Compound	Symmetry	System	Method	Remark	Result
Ni(NO3)2·6H2O	P-1	-	r2SCAN+U+rVV10	-	TCW -0.58 K
TaVSn2Se8	P-1	-	DFT (r2SCAN)	-	density of electronic states g(E) within roughly 0.4 eV on either side of the Fermi level 0.367 states/eV per atom; spin polarisation near the Fermi level 34.32 %; max. atomic spin moment ms 1.756 μB
BaCa2MgSi2O8	P-3m1	-	hybrid DFT (HSE06)	-	calculated band-gap energy 6.6 eV
TaCu3Po4	P-43m	temperature: 900, bands: hse06, carriers: electrons, doping: 19	strained cells' stresses (r2SCAN)	-	longitudinal elastic modulus (AMSET input) 58 GPa
YBe3As3	R-3	-	DFT (r2SCAN)	-	electron DOS effective mass 1.8 m0; effective DOS Nc (T = 300 K) 5.9e+19 per cm³; energy separation between the two lowest conduction bands 0.40 eV; hole effective mass 0.29 m0; m*_DOS,h 0.51 m0; effective density of states for holes at T = 300 K 9.1e+18 per cm³
TaZnGa2	P4/mmm	-	DFT (r2SCAN)	-	5d-projected electron count per Ta site in the occupied bands 4.5; centroid of the occupied Ta 5d PDOS (EF = 0) -3.18 eV; 3d-projected electron count per Zn site in the occupied bands 9.9; centroid of the occupied Zn 3d PDOS (EF = 0) -8.36 eV; 4s-projected electron count per Ga site in the occupied bands 1.1; centroid of the occupied Ga 4s PDOS (EF = 0) -7.85 eV
Pd2PtTe6	C2/m	-	r2SCAN+rVV10	-	average partial charge on palladium by Bader partitioning -0.15 e; average partial charge on platinum by Bader partitioning -0.43 e; average partial charge on tellurium by Bader partitioning 0.12 e
NiRhZnIn	Pmmm	-	DFT (r2SCAN)	-	zz component of the Ni electric-field-gradient tensor in its principal axis system 2.83 ×10²¹ V/m²; ηQ(Ni) 0.42; magnitude of e²qQ/h at the Ni site 11.1 MHz; highest-frequency Ni NQR line 5.70 MHz; zz component of the Rh electric-field-gradient tensor in its principal axis system 2.74 ×10²¹ V/m²; ηQ(Rh) 0.78
V2SiO5	Fddd	at 600 kelvin	r2SCAN+U	-	cubic-to-harmonic force ratio in percent at classical thermal displacements 20; four-phonon share of heat-carrying phonon scattering in per cent 13; 100 × κC/(κP + κC) 18
CoSi/ZnS (001)	-	-	r2SCAN with HSE06 band edges	this method failed a lab check: a barrier's change between two contacts on one III–V crystal; this method failed a lab check: a barrier's change between two nitrides or other such compounds on Si or Ge	ΦBn 1.51 eV; ΦBp 1.85 eV
ZrAgPdAu	Pmmm	lattice fixed to that of ZrRhPdAu	vdW-DF-cx	-	density of electronic states g(E) within roughly 0.2 eV on either side of the Fermi level 1.397 states/eV per atom; mean Fermi velocity ⟨vF⟩ 2.243 10⁵ m/s
CsNbBr6	C2/c	-	r2SCAN+rVV10 shifted to the HSE06 gap	-	calculated absorption onset relative to the band gap 0.05 eV; threshold energy for direct absorption of 10 per micrometer 2.52 eV; α_direct at λ = 589 nm 0.00 per μm; ideal solar cell efficiency η (thickness L = 0.5 μm, direct absorption) 13.8 %
BaCuSi2O6	I4/mmm	-	DFT (r2SCAN)	-	calculated band-gap energy 1.9 eV
La3PdGa3Si2	P-62m	-	DFT (r2SCAN)	-	K0 79 GPa
Y3BiS2	P-3m1	-	DFT (r2SCAN)	metallic, and in good metals electrons carry most of the heat	B/G 1.81; longitudinal sound velocity 4.79 km/s; transverse acoustic velocity 2.70 km/s; average sound speed v_avg 3.01 km/s; TD 309 K; minimum phonon thermal conductivity 0.68 W/mK
Cs2PdH4	P42/mnm	positive charge carriers (holes)	r2SCAN + SOC	The holes are so heavy that they may hop rather than move in bands, which the calculation assumes	absolute Seebeck coefficient S(T = 300 K) at doping level N = 1e+18 cm⁻³ 800 μV/K; absolute Seebeck coefficient S(T = 300 K) at doping level N = 1e+19 cm⁻³ 601 μV/K; absolute Seebeck coefficient S(T = 300 K) at doping level N = 1e+20 cm⁻³ 403 μV/K; absolute Seebeck coefficient S(T = 300 K) at doping level N = 1e+21 cm⁻³ 205 μV/K